DFT results

Task: estimate the r²SCAN+rVV10 result for Fe2AsSe3 (space group C2/m).
Answer: B0 123 GPa

Task: estimate the DFT (r2SCAN) result for Co9H (space group Immm).
Answer: magnetic moment per atom 1.64 μB/atom

Task: estimate the r²SCAN, static, by perturbation theory result for Pb2Cs2O3 (space group R3m).
Answer: static powder SHG coefficient 7.14 pm/V and largest zero-frequency second-harmonic coefficient d for co-polarized fields 9.00 pm/V

Task: estimate the DFT (r2SCAN) result for VTaC2 (space group P-3m1) (lattice fixed to that of MoVC2).
Answer: mean density of states in a window of roughly ±0.2 eV centred on EF 0.623 states/eV per atom, mean magnitude of the group velocity on the Fermi surface 3.491 10⁵ m/s, direction-averaged ωp 5.033 eV, ωp (basal plane) 5.187 eV, Drude ħω_p (c-axis component) 4.710 eV and directionally averaged resistivity–mean free path product 8.013 10⁻¹⁶ Ω m²

Task: estimate the DFT-PBEsol result for TaSiC2 (space group R3m).
Answer: min. optical phonon freq. at Γ (imag. as negative) 136.9 cm^-1

Task: estimate the HSE03 result for tetragonal ZrO2.
Answer: theoretical largest gap near EF 5.458 eV and theoretical energy of the lowest unoccupied state relative to the highest occupied state 5.458 eV
In experiments on it, the band gap is 5.8 eV (tetragonal).

Q: What does a learned potential, quasi-harmonic to first order, on a structure that the potential relaxed and DFT didn't give for WCr2O6 (space group P-31m)?
A: The mean linear thermal expansivity at 300 K calculated with a machine-learned force field (MLFF) is 4.0 ppm/°C, the average linear CTE (300–1000 K, MLIP) is 5.4 ppm/°C, the thermodynamic Grüneisen parameter at 300 K computed with a machine-learned interatomic potential is 1.04, the MLIP-predicted isochoric thermal pressure coefficient at 300 K is 3.09 MPa/K, the linear thermal expansion coefficient along the a axis at 300 K from a machine-learning potential is 3.4 ppm/°C and the linear thermal expansivity parallel to b at T = 300 K (machine-learned force field) is 3.4 ppm/°C.

Q: What does r²SCAN+U give for ordered W0.5Mo0.5O2 (space group Cmmm)?
A: The magnetic moment per atom is 0.67 μB/atom.